{"compound": "orthorhombic WMo₂", "space_group": "Cmmm, #65", "method": "EAM (force field)", "conventional cell volume (Z = 4) [Å³]": 189.7}
{"compound": "tetragonal ordered Sn₀.₂₅Ge₀.₇₅S₂", "space_group": "I-42m, #121", "method": "PBE+D3(BJ)", "cell volume V [Å³]": 548.9, "number of atoms in the cell": 24, "volume per atom [Å³]": 22.87}
{"compound": "trigonal Li₂NaTa₃O₉", "space_group": "P-3m1, #164", "method": "MACE-MPA-0 (machine-learned potential)", "unit cell volume (Z = 1) [Å³]": 189.1}
{"compound": "trigonal NiVTe", "space_group": "P-3m1, #164", "method": "r²SCAN+rVV10", "cell volume (6 atoms) [Å³]": 111.3}
{"compound": "orthorhombic LaAgPdAu", "space_group": "Pmmm, #47", "method": "LDA", "unit cell volume (4 atoms) [Å³]": 79.09}
{"compound": "Sc5Ga3N8", "space_group": "P4mm", "method": "r²SCAN+D3(BJ)-ATM", "volume of the conventional unit cell [Å³]": 170.4, "number of atoms in the cell": 16}
{"compound": "rhombohedral ScAsO₃", "space_group": "R3m, #160", "method": "r²SCAN+D3(BJ)-ATM", "unit cell volume (hexagonal axes, Z = 3) [Å³]": 215.9}
{"compound": "monoclinic CuSnF₆", "space_group": "C2/c, #15", "method": "r²SCAN", "cell volume V [Å³]": 409.3, "number of formula units Z": 4, "volume per atom [Å³]": 12.79}
{"compound": "CaSnF4", "space_group": "P4/nmm", "method": "r²SCAN+rVV10", "unit cell volume (Z = 2) [Å³]": 172.3}
{"compound": "cubic Zn₂Ge", "space_group": "Fm-3m, #225", "method": "PBEsol", "unit-cell volume (12 atoms) [Å³]": 209.7, "volume per atom [Å³]": 17.47}
{"compound": "tetragonal TiZnRh₂", "space_group": "P4/mmm, #123", "method": "PET-OMAD-S (machine-learned potential)", "unit cell volume [Å³]": 54.47, "number of formula units Z": 1, "volume per atom [Å³]": 13.62}
{"compound": "Sc2AlN", "space_group": "C2/c", "method": "r²SCAN", "unit cell volume [Å³]": 774.2, "number of formula units Z": 12}
{"compound": "BeSiF6", "space_group": "R-3", "method": "HSE06", "volume of the conventional unit cell (hexagonal axes) [Å³]": 227.0, "number of formula units Z": 3}
{"compound": "monoclinic NH₄Fe₃(SO₄)₂(OH)₆", "space_group": "C2, #5", "method": "r²SCAN+U+rVV10", "conventional cell volume (60 atoms) [Å³]": 532.2}
{"compound": "Cs3CuF5", "space_group": "P4/mbm", "method": "r²SCAN", "unit cell volume (Z = 2) [Å³]": 383.4}
{"compound": "hexagonal SrAuSb", "space_group": "P6₃/mmc, #194", "method": "LDA", "unit-cell volume (6 atoms) [Å³]": 158.4, "volume per atom [Å³]": 26.40}
{"compound": "tetragonal Ti₈Ru₃Cu₅", "space_group": "P4mm, #99", "method": "r²SCAN", "conventional cell volume [Å³]": 229.9, "number of atoms in the cell": 16, "volume per atom [Å³]": 14.37}
{"compound": "WAgPtNi", "space_group": "I-4m2", "method": "r²SCAN", "unit-cell volume (8 atoms) [Å³]": 115.2}
{"compound": "tetragonal ordered Ir₂PdIn₂.₅Ga₀.₅", "space_group": "I4/mmm, #139", "method": "r²SCAN", "volume of the conventional unit cell [Å³]": 396.0, "number of atoms in the cell": 24, "volume per atom [Å³]": 16.50}
{"compound": "YPdCdGe2", "space_group": "I-4m2", "method": "HSE06", "unit cell volume [Å³]": 194.4, "number of formula units Z": 2}
{"compound": "tetragonal KNa₂BP₂", "space_group": "I4/mmm, #139", "method": "r²SCAN+rVV10", "unit cell volume (Z = 2) [Å³]": 303.7}
{"compound": "LuTiB4", "space_group": "Immm", "method": "MACE-MPA-0 (machine-learned potential)", "cell volume V [Å³]": 118.7, "number of formula units Z": 2, "volume per atom [Å³]": 9.889}
{"compound": "cubic IrPTe", "space_group": "P2₁3, #198", "method": "LDA", "unit cell volume (Z = 4) [Å³]": 216.9, "volume per atom [Å³]": 18.07}
{"compound": "orthorhombic DyPr₄Fe₂₅", "space_group": "Cmmm, #65", "method": "PBE", "cell volume V (Z = 2) [Å³]": 894.6}
{"compound": "cubic CaMgPt₄", "space_group": "F-43m, #216", "method": "PBEsol", "conventional cell volume (24 atoms) [Å³]": 423.5}
{"compound": "monoclinic BaAu₂SnS₂Se₂", "space_group": "C2, #5", "method": "PET-OMAD-S (machine-learned potential)", "unit cell volume (Z = 2) [Å³]": 428.5}
{"compound": "rhombohedral Al₃O₃N", "space_group": "R-3m, #166", "method": "r²SCAN", "cell volume V (hexagonal axes) [Å³]": 381.4, "number of atoms in the cell": 42}
{"compound": "monoclinic SnSi₂", "space_group": "C2/m, #12", "method": "GFN1-xTB (tight binding)", "unit-cell volume [Å³]": 298.3, "number of atoms in the cell": 12}
{"compound": "monoclinic K₂CaPbO₄", "space_group": "C2/m, #12", "method": "r²SCAN", "cell volume [Å³]": 250.9, "number of formula units Z": 2}
{"compound": "Mg2NiSe4", "space_group": "Imma", "method": "PET-OMAD-S (machine-learned potential)", "unit cell volume (Z = 4) [Å³]": 607.5}
{"compound": "beta-Ag₂Te", "method": "PET-OMat-S (machine-learned potential)", "volume of the conventional unit cell (12 atoms) [Å³]": 282.0}
{"compound": "tetragonal ordered In₀.₈Al₀.₂Sb", "space_group": "I-4m2, #119", "method": "HSE06", "unit cell volume (20 atoms) [Å³]": 676.7}